1. LaRh4Si4 [I422]: r²SCAN cell volume (18 atoms) 307.4 Å³